Computed values

According to r²SCAN+rVV10 with HSE06 band edges, hexagonal BN(0001)/orthorhombic Ca$_{2}$Sn(101) has a VBO (BN relative to Ca$_{2}$Sn) of -4.12 eV and a CBO (BN relative to Ca$_{2}$Sn) of 1.02 eV.